[r2SCAN+rVV10] FeSe2F2 in Cmmm, No. 65: Bader partial charge averaged over Fe sites = 1.61 e, Bader partial charge averaged over Se sites = -0.05 e, Bader partial charge averaged over F sites = -0.76 e